First-principles data

| Formula | Space group | Functional | Remark | Result |
|---|---|---|---|---|
| Cd₂FeNpO₆ | P-1 | r²SCAN+U | - | energy above hull 97 meV/atom; density 7.89 g/cm³ |
| BaNdFe2O5 | P4/mmm | r²SCAN+U | 4f levels left out | energy above hull 18 meV/atom; density 6.56 g/cm³; net moment without 4f moments 0.00 μB per formula unit |
| Sn(NH₂)₂F₂ | C2/m | r²SCAN+rVV10 | - | energy above hull 0.0 meV/atom; cohesive energy 3.80 eV/atom; density 3.79 g/cm³; formation energy with spin-orbit coupling -1.110 eV/atom |
| LaRhF₇ | P2₁/c | DFT (r2SCAN) | - | energy above hull 0.0 meV/atom; cohesive energy 4.66 eV/atom; density 4.42 g/cm³ |
| KCeCr₂O₈ | P-3m1 | r²SCAN+U | - | energy above hull 63 meV/atom; density 3.08 g/cm³ |
| Ba2FeScAsO3 | P4/nmm | DFT (r2SCAN) | - | energy above hull 0.0 meV/atom; cohesive energy 5.56 eV/atom; density 5.71 g/cm³ |
| Rb₂Hg₂PtBr₈ | C2/m | r²SCAN+rVV10 | - | energy above hull 17 meV/atom; cohesive energy 2.59 eV/atom; density 5.76 g/cm³; formation energy with spin-orbit coupling -0.954 eV/atom |
| KYb₃F₁₀ | Fm-3m | DFT (r2SCAN) | - | energy above hull 0.0 meV/atom; cohesive energy 5.13 eV/atom; density 6.74 g/cm³; formation energy with spin-orbit coupling -4.036 eV/atom |